Calculated properties

Mg2Al2Te2S3 in P-3m1, at 300 K by r2SCAN+rVV10 -> lattice thermal conductivity along the a axis 5.2 W/m-K, lattice thermal conductivity κ$_{l}$ in the b direction 5.2 W/m-K, lattice thermal conductivity along the c axis 0.86 W/m-K
Bi2W2O9 in Pbcn, interstitial O, in the growth that favours it most by r2SCAN with HSE06 band edges (remark: further charges may be stable) -> formation energy with the Fermi level at midgap 2.75 eV
EuLi$_{2}$S$_{4}$Si (100) in I$\bar{4}$2m, tetragonal by r2SCAN -> surface ionization potential (IP) 4.44 eV
Cr$_{2}$Fe$_{5}$ in I4/mmm, tetragonal by r2SCAN -> cell volume per atom 12.1 Å3/atom
Al$_{2}$S$_{6}$TaZn in P2$_{1}$/c, monoclinic by r2SCAN+rVV10 -> crystallographic density D$_{x}$ 4.15 g/cm^3, energy relative to competing phases 55 meV per atom, energy of cohesion 4.76 eV/atom, N(E$_{F}$) 0.13 per eV per atom
double perovskite AlO$_{6}$Sr$_{2}$Ta by PBE0 -> theoretical bandgap energy 6.04 eV
As$_{3}$Sr$_{4}$ in Pbam, orthorhombic by r2SCAN+rVV10 -> m$_{e}$*[001] 0.27 m0, m$_{e}$*[100] 2.5 m0, electron effective mass along the b axis 2.7 m0
Br$_{2}$PtSe$_{2}$ in C2/m, monoclinic by r2SCAN+rVV10 -> effective electron mass at 4° to the c direction 0.76 m0, CB effective mass m$_{e}$* at 4° from the a* direction 1.8 m0, electron effective mass along the b axis 2.5 m0
CoFe$_{4}$O$_{8}$Zn in R3m, rhombohedral by r2SCAN+U -> C11 299 GPa, C12 135 GPa, C13 127 GPa, C33 299 GPa, C44 57.4 GPa, C14 17.2 GPa
MoS$_{2}$ (0001) (R3m)/Ba$_{3}$V$_{2}$O$_{8}$ (0001) (R$\bar{3}$m) by r2SCAN+rVV10 -> interface separation energy 0.326 J/m², shortest interatomic distance across the interface 3.52 Å, interfacial dipole 0.631 eV
Sm3Ga5O12 in Ia-3d by r2SCAN -> bulk-to-shear modulus ratio 2.01, compressional wave velocity 6.50 km/s, v$_{t}$ 3.56 km/s, mean acoustic wave velocity 3.97 km/s, characteristic Debye temperature Θ 516 K, amorphous limit of the lattice thermal conductivity 1.4 W/m-K; vs lab value: longitudinal speed of sound 6.421 km/s (garnet, 293 K, Hill average of single-crystal elastic constants, ultrasonic pulse), transverse speed of sound 3.522 km/s (garnet, 293 K, Hill average of single-crystal elastic constants, ultrasonic pulse), Debye temperature 512 K (garnet, from elastic constants)
AlIr$_{3}$Ti$_{2}$ in Cmmm, orthorhombic by r2SCAN -> mean Bader atomic volume of titanium 8.7 Å^3, mean Bader atomic volume of iridium 21.6 Å^3, mean Bader atomic volume of aluminum 4.9 Å^3
BiCa$_{2}$CoO$_{6}$ in C2/m, monoclinic by r2SCAN -> cell volume per atom 11.9 Å3/atom
LaRu2In2B in P4/mmm by r2SCAN -> crystallographic density D$_{x}$ 8.594 g/cm^3, mean nearest-neighbor separation 2.478 Å, lattice parameter a 4.307 Å, c-axis lattice parameter 6.058 Å, mean bond length between the In site and its 6 nearest neighbours 2.802 Å
Mo$_{3}$Ti$_{4}$ in Cm, monoclinic, (010) biaxial strain, ε = -2% by HSE06 -> theoretical bandgap energy 0.00 eV
PrMg (100) (Pm$\bar{3}$m)/Mg$_{3}$Sb$_{2}$ (0001) (P$\bar{3}$m1) by r2SCAN+rVV10 -> shortest interatomic distance across the interface 2.80 Å, interfacial dipole -0.123 eV
Cu$_{2}$S$_{2}$SiTe$_{2}$Zn in C2, monoclinic by PET-OMat-S (machine-learned potential) -> lowest q = 0 optical phonon frequency ν$_{opt}$ (minus sign if imaginary) 60.98 1/cm
Co$_{3}$LaSi$_{2}$ in Imma, orthorhombic by r2SCAN -> number of electrons in occupied 5d states per La atom 2.5, mean energy of the filled lanthanum 5d states measured from the Fermi level -2.86 eV, number of electrons in occupied 4f states per La atom 0.3, mean energy of the filled lanthanum 4f states measured from the Fermi level -1.78 eV, number of electrons in occupied 3d states per Co atom 8.0, mean energy of the filled cobalt 3d states measured from the Fermi level -1.71 eV
AsCl$_{6}$Fr$_{2}$Rb in Fm$\bar{3}$m, cubic by r2SCAN+rVV10 -> electron DOS effective mass 1.8 m0, effective conduction band density of states (300 K) 6.2e+19 per cm³, E$_{CB2}$ − E$_{CB1}$ 0.35 eV, valence-band hole effective mass 1.6 m0, m$_{dh}$* 3.6 m0, valence-band effective DOS at 300 K 1.7e+20 per cm³
Sr2Au6GaSi in R-3m by r2SCAN -> bulk modulus B$_{0}$ 83 GPa
C4H8CrO5 in C2/c by r2SCAN+U+rVV10 -> energy above the hull (EAH) 135 meV per atom, crystallographic density D$_{x}$ 1.86 g/cm^3
GaS$_{2}$ in P$\bar{1}$, triclinic by r2SCAN+rVV10 -> maximum phonon wavenumber 473 1/cm, average phonon frequency 228 1/cm, Θ$_{D}$ from the first moment of the phonon DOS 438 K, widest gap in the phonon density of states 53 1/cm, zero-point energy (ZPE) 42.4 meV per atom, c$_{V}$(298 K) 0.494 J/(g K)
BaFe2Se4 in I422 by r2SCAN -> cell volume per atom 28.1 Å3/atom
Heusler Co$_{2}$FeGe by r2SCAN -> theoretical bandgap energy 0.00 eV